First-principles data

When cubic GaMg3N [Pm-3m] is calculated with GGA-PBEsol, the magnetization M is 0.00 μB per atom.
When RhPtSi [Pnma] is calculated with r2SCAN meta-GGA, the magnetization M is 0.00 μB per atom.
We ran r2SCAN meta-GGA on cubic Co3Rh [Pm-3m] and found that its magnetization M is 1.72 μB per atom.
When rhombohedral Bi2CaTe4 [R-3m] is calculated with rev-vdW-DF2, the magnetization M is 0.00 μB per atom.
We ran r2SCAN meta-GGA on tetragonal HgPt4S5 [I-4m2] and found that its magnetization M is 0.00 μB per atom.
We ran r2SCAN meta-GGA on monoclinic FeGaMn2N [C2/m] and found that its magnetization M is 0.00 μB per atom.
When monoclinic FOSc [C2/m] is calculated with HSE06 hybrid DFT, the magnetization M is 0.00 μB per atom.
We ran r2SCAN meta-GGA on monoclinic FeO8RbS2 [C2/m] and found that its magnetization M is 0.00 μB per atom.
We ran GGA-PBE on orthorhombic BC3La [Pbam] and found that its magnetization M is 0.00 μB per atom.
We ran r2SCAN meta-GGA on Cs5Rb2Ni2F11 [I4/mmm] and found that its magnetization M is 0.00 μB per atom.
When hexagonal LaPbPd [P-62m] is calculated with GGA-PBE, the magnetization M is 0.00 μB per atom.
When Ir2Be2Si [I4/mmm] is calculated with r2SCAN meta-GGA, the magnetization M is 0.00 μB per atom.
When CdFeO3 [R-3c] is calculated with r²SCAN+U, the magnetization M is 0.80 μB per atom.
We ran r2SCAN meta-GGA on Tl2(OH)Cl [P21/m] and found that its magnetization M is 0.00 μB per atom.
We ran GGA-PBEsol on tetragonal BaCuMgNa [P4/nmm] and found that its magnetization M is 0.00 μB per atom.
When trigonal CuTe2Y [P3m1] is calculated with r2SCAN meta-GGA, the magnetization M is 0.00 μB per atom.